Y2Ge (P-62m), species: H2 by DFT-r2SCAN => negative of the reaction energy for H2 uptake 2.40 eV per molecule, H2 mass uptake (step 1) 0.27 %